crystal & space group & functional & result \\
\hline
GeC3 & P-4m2, tetragonal & GFN1-xTB (tight binding) & unit cell volume 34.49 Å³; number of formula units Z 1 \\
carobbiite (KF) & - & DFT-PBEsol & unit cell volume (Z = 4) 149.4 Å³ \\